Simulation summary

compound  symmetry  method  result
Hg3STe2  Imm2, orthorhombic  Stillinger-Weber (force field)  unit cell volume 366.3 Å³; number of atoms in the cell 12
GaNi4Zr4Ge2P  I-42m, tetragonal  DFT (r2SCAN)  unit cell volume 395.5 Å³; number of atoms in the cell 24
MoGeSi  P4/nmm, tetragonal  DFT (r2SCAN)  unit cell volume 89.94 Å³; number of formula units Z 2
CdTm  Pm-3m, cubic  DFT-PBE  unit cell volume (Z = 1) 54.11 Å³; volume per atom 27.06 Å³
Mg3AuCa  I4mm, tetragonal  SOGGA  unit cell volume (10 atoms) 242.3 Å³
VTi3CN3  Amm2, orthorhombic  SCAN  unit cell volume (16 atoms) 150.4 Å³
GaIn2Zr  I4/mmm, tetragonal  DFT (r2SCAN)  unit cell volume 165.0 Å³; number of atoms in the cell 8
BeHf3N  Cmcm, orthorhombic  DFT (r2SCAN)  unit cell volume (20 atoms) 307.6 Å³
NaO  Immm  DFT (r2SCAN)  unit cell volume 102.7 Å³; number of atoms in the cell 8
rock-salt GdAs  -  DFT-PBE  unit cell volume (Z = 4) 205.3 Å³
Sb3Te2  R-3m  vdW-DF3-opt2  unit cell volume (hexagonal axes, Z = 3) 471.0 Å³; volume per atom 31.40 Å³
Al2B4N3As3  Amm2, orthorhombic  r²SCAN+rVV10  unit cell volume (Z = 2) 364.5 Å³; volume per atom 15.19 Å³
GaAs  P63/mmc, hexagonal  DFT-PBE  unit cell volume 79.45 Å³; number of atoms in the cell 4; volume per atom 19.86 Å³
In2LiCsCl8  R-3, rhombohedral  r²SCAN+rVV10  unit cell volume (hexagonal axes) 984.2 Å³; number of formula units Z 3
LiAuS2  C2/m  hybrid DFT (HSE06)  unit cell volume 155.1 Å³; number of atoms in the cell 8; volume per atom 19.39 Å³
Rb2AcYTe2S2  P2/m  DFT-PBEsol  unit cell volume (8 atoms) 277.7 Å³
AlAg  P4/nmm, tetragonal  PET-OMAD-S (machine-learned potential)  unit cell volume 65.12 Å³; number of atoms in the cell 4; volume per atom 16.28 Å³
BiLaCa2O6  P21, monoclinic  DFT-PBE  unit cell volume (Z = 2) 296.8 Å³
SnPd2Ag2Sb  P4mm, tetragonal  MACE-MPA-0 (machine-learned potential)  unit cell volume (Z = 1) 116.6 Å³; volume per atom 19.43 Å³
CdPd7Mg2B2  Cmmm, orthorhombic  DFT (r2SCAN)  unit cell volume 352.8 Å³; number of atoms in the cell 24; volume per atom 14.70 Å³
ordered Mg2Sn0.25Ge0.75  Pm-3m, cubic  DFT-PBEsol  unit cell volume 269.2 Å³; number of atoms in the cell 12
ZnMg6O7  Immm, orthorhombic  DFT-PBEsol  unit cell volume 262.9 Å³; number of atoms in the cell 28; volume per atom 9.390 Å³
RhCo2Y2Ge  C2/m, monoclinic  DFT-PBEsol  unit cell volume (Z = 2) 190.3 Å³
RuMoGe  P-6m2, hexagonal  r²SCAN+rVV10  unit cell volume (Z = 1) 43.42 Å³